Calculated properties

| compound | symmetry | theory | remark | result |
|---|---|---|---|---|
| sulvanite-type Cu3TaS4 | P-43m | PET-MAD-S 1.6 (machine-learned potential) | - | cell volume 166.1 Å³; number of formula units Z 1 |
| tetragonal VTiO4 | P-42_1m | PBEsol | - | unit cell volume 120.1 Å³; number of atoms in the cell 12; volume per atom 10.01 Å³ |
| Rb2BiSbO4 | C2 | MS0 | - | cell volume V 347.9 Å³; number of formula units Z 2 |
| monoclinic Zn3CrP4 | C2/m | r2SCAN+rVV10 | - | unit cell volume 496.3 Å³; number of atoms in the cell 32 |
| hexagonal GaRh3 | P6_3/mmc | PBEsol | - | unit cell volume 108.8 Å³; number of formula units Z 2; volume per atom 13.59 Å³ |
| monoclinic Sn4Co3 | C2/m | r2SCAN | - | volume of the unit cell (Z = 2) 251.3 Å³ |
| tetragonal Ni2ZrSi2 | I4/mmm | PBEsol | - | cell volume 134.2 Å³; number of formula units Z 2 |
| Ag2ZnSnTe4 | I-42m | r2SCAN | - | unit cell volume 515.1 Å³; number of atoms in the cell 16; volume per atom 32.19 Å³ |
| natalyite (VNaSi2O6) | - | r2SCAN | - | cell volume V (40 atoms) 426.8 Å³; volume per atom 10.67 Å³ |
| monoclinic NbHfCa2N4 | P2/m | HSE06 | - | volume of the unit cell 99.37 Å³; number of atoms in the cell 8 |
| orthorhombic RuNb2TaN4 | Pmm2 | PET-OMAD-S (machine-learned potential) | - | volume of the conventional unit cell 83.46 Å³; number of formula units Z 1 |
| hexagonal Ir3Ta | P6_3/mmc | vdW-DF3-opt1 | - | cell volume V (8 atoms) 118.3 Å³ |
| tetragonal ordered Mg1.5Zn0.5Au | P4/mmm | SevenNet-0 (machine-learned potential) | - | unit-cell volume 107.8 Å³; number of atoms in the cell 6 |
| monoclinic AuLiO2 | C2/c | PBE+D4 | - | unit cell volume (Z = 4) 208.6 Å³; volume per atom 13.04 Å³ |
| cubic Ga15Cu32MnSc16 | Im-3m | r2SCAN | - | unit cell volume (128 atoms) 1850 Å³ |
| tetragonal NbCrSe2O10 | P4 | PBEsol | - | cell volume 169.9 Å³; number of atoms in the cell 14 |
| MgAg2SiS4 | P-42m | LDA | - | unit cell volume 165.9 Å³; number of formula units Z 1 |
| orthorhombic AuPd2Zr | Pmmn | r2SCAN | - | cell volume V 134.2 Å³; number of formula units Z 2; volume per atom 16.78 Å³ |
| Hf4Ru2NiGa | R-3m | r2SCAN | doubtful | conventional cell volume (hexagonal axes) 407.0 Å³; number of formula units Z 3; volume per atom 16.96 Å³ |
| cubic WNi | Pm-3m | PBEsol | - | unit cell volume 26.09 Å³; number of atoms in the cell 2 |
| Al5AsSb4 | R3m | HSE06 | - | volume of the conventional unit cell (hexagonal axes) 841.0 Å³; number of atoms in the cell 30; volume per atom 28.03 Å³ |
| tetragonal PdFr2I2Cl4 | I4/mmm | r2SCAN+rVV10 | - | unit cell volume (Z = 2) 591.8 Å³ |
| monoclinic VCaF5 | C2/c | PBE | - | volume of the unit cell 418.9 Å³; number of atoms in the cell 28 |
| rock-salt SrSe | - | rev-vdW-DF2 | - | cell volume V (Z = 4) 243.4 Å³ |
| HfSe | Pnma | r2SCAN+rVV10 | - | unit-cell volume 156.6 Å³; number of atoms in the cell 8 |
| cubic Al | I-43d | r2SCAN | - | unit cell volume (12 atoms) 205.6 Å³; volume per atom 17.13 Å³ |
| AlIn3Se4 | Pm-3m | MACE-MPA-0 (machine-learned potential) | - | conventional cell volume 198.7 Å³; number of formula units Z 1; volume per atom 24.83 Å³ |
| MgO | Fm-3m | PBE+D3 | - | unit cell volume (Z = 4) 77.12 Å³ |
| CsCl-type MoTa | - | r2SCAN | - | volume of the unit cell (Z = 1) 33.36 Å³ |
| orthorhombic Ga5Co2Ba | Immm | PBEsol | - | unit-cell volume (Z = 2) 286.5 Å³ |
| orthorhombic AuCa | Cmcm | r2SCAN+SOC | - | cell volume V (8 atoms) 200.4 Å³ |
| hexagonal PuHBr2 | P6_3/mmc | r2SCAN+rVV10 | - | cell volume V (8 atoms) 187.3 Å³ |